DFT results

Calculations on NiSb3 [Im-3] with r²SCAN yield a theoretical energy gap including spin-orbit interaction of 0.00 eV. With HSE06, we obtain for trigonal BiO6PdSn [P-31c] a theoretical energy gap including spin-orbit interaction of 0.00 eV. Calculations on a random mixed crystal of CdO0.023Se0.977 [P6_3mc] with HSE06 yield a theoretical energy gap including spin-orbit interaction of 1.38 eV. With r²SCAN, we obtain for orthorhombic Mo3VW2 [Cmmm] a theoretical energy gap including spin-orbit interaction of 0.00 eV. With HSE06, we obtain for a random mixed crystal of HfO0.744S1.256 [P-3m1] a theoretical energy gap including spin-orbit interaction of 2.71 eV. With r²SCAN, we obtain for hexagonal Ge4Np5 [P6_3/mcm] a theoretical energy gap including spin-orbit interaction of 0.00 eV. With r²SCAN, we obtain for monoclinic InNiSn3 [C2/m] a theoretical energy gap including spin-orbit interaction of 0.00 eV. Calculations on monoclinic GeSbSr4 [C2/c] with r²SCAN yield a theoretical energy gap including spin-orbit interaction of 0.00 eV. Calculations on Rh2Pt9Zn [P4/mmm] with r²SCAN yield a theoretical energy gap including spin-orbit interaction of 0.00 eV. Calculations on hexagonal HfP4Ru6 [P-6m2] with r²SCAN yield a theoretical energy gap including spin-orbit interaction of 0.00 eV. Calculations on tetragonal RhTe4Y5 [I4/mmm] with HSE06 yield a theoretical energy gap including spin-orbit interaction of 0.00 eV. With r²SCAN, we obtain for YZrIr [P-62m] a theoretical energy gap including spin-orbit interaction of 0.00 eV.